When Sc₄CuIn₃ (space group P4/mmm) is calculated with DFT-r2SCAN, the V_zz at the Cu nucleus is 2.67 ×10²¹ V/m², the electric field gradient asymmetry η at the copper nucleus is 0.00, the Cu NQCC (absolute value) is 14.2 MHz and the frequency of the uppermost Cu NQR line is 7.10 MHz.

When Ba₈CoTi₃Si₈O₃₂ (space group P4) is calculated with r2SCAN+U, the shear elastic modulus is 40.9 GPa, the modulus of elasticity is 107 GPa, the ν is 0.30, the calculated density is 4.44 g/cc, the bulk modulus (K) is 82.4 GPa and the elastic anisotropy index Aᵁ is 1.1.

When Ca₂Y₃In₃Te₈ (space group R3̄m) (temperature: 300) is calculated with Boltzmann equation in r2SCAN, the orientation-averaged phonon thermal conductivity at 300 K from r²SCAN Boltzmann transport calculations is 1.41 W/m-K, the κ_lat along the lowest-conductivity axis (T = 300 K, BTE, r²SCAN) is 1.40 W/m-K, the max-to-min anisotropy ratio of the phonon thermal conductivity at 300 K from r²SCAN BTE calculations is 1.01, the mode-averaged phonon linewidth normalized by frequency at 300 K with the r2SCAN meta-GGA is 2.5 % and the relative coherence contribution to the lattice thermal conductivity at 300 K (BTE, r2SCAN) is 13.87 %.

We ran DFT-r2SCAN on MgPtMoO₆ (space group P4̄2₁m) and found that its volume per atom is 11 Å3/atom.

When Mn₂Fe₃Rh₂Ni₃ (space group P4/mmm) is calculated with DFT-PBEsol, the formation enthalpy is 0.0 eV per atom.

When OsSi₂ (space group C2/m) is calculated with HSE06+SOC, the Seebeck coefficient S (undoped, DOS scattering, 300 K) is -139 μV/K, the Seebeck coefficient S (undoped, DOS scattering, 600 K) is -59 μV/K and the Seebeck coefficient S (undoped, DOS scattering, 900 K) is -21 μV/K.

When PdNi₂Ga (space group P4/mmm) is calculated with HSE03 (remark: doubtful: it relaxed to a cell whose proportions differ from the given one's by over 8%), the lowest zone-centre optic mode frequency (negative when imaginary) is 112.3 cm^-1.

We ran DFT-HSE06 on MgZnHfO₄ (space group Cm) and found that its energy of mixing ΔE_mix (reference states: Zn₂HfO₄ and Mg₂HfO₄, both in space group C2/m) is 2.936 meV per atom.

We ran PBE+D3 on Sn4As3 (space group R-3m) and found that its formation enthalpy is -0.1 eV per atom.

We ran DFT (LDA) on Rh₂CuGa (space group Fm3̄m) and found that its mean density of states in a window of roughly ±0.2 eV centred on E_F is 0.963 states/eV per atom and its average v_F is 3.549 10⁵ m/s.

We ran r2SCAN+rVV10 on NaAg₂TcBr₈ (space group P2/m) and found that its average partial charge on sodium by Bader partitioning is 0.87 e, its average partial charge on silver by Bader partitioning is 0.59 e, its average partial charge on technetium by Bader partitioning is 1.42 e and its average partial charge on bromine by Bader partitioning is -0.43 e.

We ran DFT-r2SCAN on FeRu₄Ir₄ (space group I4/mmm) and found that its DOS(E_F) (with SOC) is 0.94 per eV per atom and its cohesive energy with SOC is 6.08 eV per atom.

When TaW3Nb2 (space group Cmm2) is calculated with r2SCAN+SOC, the volume per atom is 17 Å3/atom.

We ran PBEsol+SOC on MnRuP₄ (space group P2/m) and found that its mean density of states in a window of roughly ±0.4 eV centred on E_F is 0.392 states/eV per atom, its maximum site-projected spin moment is 1.018 μB and its maximum magnitude of the site-projected orbital moment is 0.020 μB.

We ran DFT-r2SCAN on Na2LiGaAs2 (space group Cmce) (at 300 K) and found that its frequency at 50% cumulative lattice thermal conductivity for 100 nm grains is 59 cm^-1 and its frequency at 90% cumulative lattice thermal conductivity for 100 nm grains is 119 cm^-1.

We ran DFT-r2SCAN on ErTiSi (space group P4/nmm) (remark: 4f moments left out) and found that its d ln μ/d ln V of the magnetic moment μ is 0.59 and its bulk modulus (K) is 98.4 GPa.

We ran r2SCAN+rVV10 on Rb₂NaAlSb₂ (space group Ibam) and found that its Na NQCC (absolute value) is 2.20 MHz, its frequency of the uppermost Na NQR line is 1.11 MHz, its V_zz at the Al nucleus is 0.21 ×10²¹ V/m², its electric field gradient asymmetry η at the aluminum nucleus is 0.41, its Al NQCC (absolute value) is 0.761 MHz and its frequency of the uppermost Al NQR line is 0.221 MHz.

When the S_{O} defect in Nb₂O₅ (space group P1) (Wyckoff position 1a (0.62, 0.4, 0.85)) is calculated with r2SCAN with HSE06 band edges (remark: further charges may be stable), the transition level ε(4+/2+) measured from the VBM is 1.72 eV and the transition level ε(4+/2+) measured down from the CBM is 1.33 eV.

We ran r2SCAN+U on Ca₃Fe₂W₂O₁₂ (space group R3m) and found that its electron effective mass m_n* (density of states) is 3.6 m_e, its electron effective density of states (Nc) at 300 K is 1.7e+20 cm^-3, its spacing of the two lowest conduction bands in the spin channel of the CBM is 0.07 eV, its effective mass of a hole (m*_h) is 1.9 m_e, its valence band DOS mass is 3.4 m_e and its effective density of states at the valence band edge at 300 K is 1.6e+20 cm^-3.

When CoAu₂F₈ (space group C2/m) is calculated with r2SCAN+U+rVV10, the plasma energy is 2.86 eV, the rms Fermi velocity ⟨v_F²⟩^(1/2) is 5.27 ×10⁵ m/s, the resistivity–mean free path product (ρλ) is 36.8 ×10⁻¹⁶ Ω m², the smallest principal plasma frequency is 0.29 eV, the highest plasma frequency ω_p in any direction is 4.90 eV and the ρλ product along the best axis is 13.1 ×10⁻¹⁶ Ω m².

We ran r2SCAN+U on Sr₂CrUO₆ (space group P2₁/c) and found that its convex hull distance ΔE_hull is 0.0 meV per atom and its calculated density is 6.89 g/cc.

We ran DFT-r2SCAN on Ti₃O₃N₂ (space group Cmc2₁) and found that its hole eff. mass (c direction) is 1.2 m_e, its m_h* along a is 2.0 m_e and its hole mass along the b-axis is 7.0 m_e.

We ran DFT-HSE06 on BaCaPb (space group P4/nmm) and found that its volume per atom is 40 Å3/atom.

When CuSiSO₂ (space group Pmc2₁) (at 2 gigapascals) is calculated with r2SCAN+D3(BJ) (remark: doubtful: two programs disagree under rVV10), the unit-cell edge length b is 5.884 Å and the c lattice constant is 7.827 Å.

When LaYMgZn (space group F-43m) is calculated with DFT-r2SCAN, the CIE L* is 78, the color coordinate a* is 4, the CIELAB yellow-blue coordinate b* is -2 and the C*_ab is 4.

We ran PBE0@PBE on Ag₆SbPTe₆ (space group R3m) and found that its computed bandgap energy is 1.6 eV.

When BaSe₂S (space group Cc) is calculated with DFT (LDA) (remark: doubtful: it relaxed to a cell whose proportions differ from the given one's by over 8%), the lowest zone-centre optic mode frequency (negative when imaginary) is 34.09 cm^-1.

We ran r2SCAN+rVV10 on Ca₃MgN₂ (space group C2/m) and found that its ρ × λ (worst axis) is 232 ×10⁻¹⁶ Ω m².

When CaLaCu₂ (space group Amm2) is calculated with DFT-r2SCAN, the Ca 3d partial density of states at the Fermi level per eV per Ca atom is 0.48, the La 5d partial density of states at the Fermi level per eV per La atom is 1.50, the La 4f partial density of states at the Fermi level per eV per La atom is 0.13 and the Cu 3d partial density of states at the Fermi level per eV per Cu atom is 0.076.

When Ti₃Pd₄Au₂ (space group P1̄) is calculated with DFT-r2SCAN, the DOS at E_F is 0.52 per eV per atom.

We ran r2SCAN+rVV10 with HSE06 band edges on the cubic NaCl (110)/tetragonal Pb₂ZrTiO₆ (110) [perovskite (100)] interface and found that its ΔE_v (NaCl relative to Pb₂ZrTiO₆) is -1.57 eV.

When Sr₁₁LaFe₆Mo₆O₃₆ (space group P1) is calculated with r2SCAN+U, the effective density of states at the valence band edge at 300 K is 1.5e+20 cm^-3, the ΔE to next VB (same spin) is 0.19 eV and the energy separation between the spin-up and spin-down valence-band maxima is 0.06 eV.